Simulation summary

2H-AgGaO2 (P63/mmc)
functional: DFT (PBEsol)
entropy (298.15 K): 90.12 J/(mol K)

InAlP2 (P3m1)
functional: PET-OMAD-S (machine-learned potential)
entropy (298.15 K): 109.24 J/(mol K)